Calculated properties

Na2TiF6 (P321) / r²SCAN / ε_∞: 2.06 / ionic dielectric constant ε_ion: 3.67 / refractive index (RI): 1.44 / Δn: 0.012 / below-bandgap Fresnel reflectance: 0.032 / electronic part of the polarisability (α_el): 7.68 Å³ per formula unit; vs experiment: refractive index 1.419 (hexagonal, at 589 nm, in the basal plane)
triclinic HInO4Se (P-1, #2), Zr at the In position, 2i site at (0.31, 0.69, 0.49) / HSE / (1+/1-) charge transition level above the VBM: 4.09 eV / (1+/1-) charge transition level below the CBM: 1.07 eV
triclinic HfMgO6V2 (P1, #1) / r2SCAN+U / B/G ratio: 2.17 / speed of longitudinal sound waves: 7.06 km s⁻¹ / speed of sound (transverse waves): 3.77 km s⁻¹ / v_m: 4.21 km s⁻¹ / characteristic Debye temperature Θ: 568 K / κ_L,min: 1.7 W/m·K
cubic Cd3Cl12Cs4Pb (Im-3m, #229) / r2SCAN+rVV10 / energy spacing of the two uppermost valence bands: 0.93 eV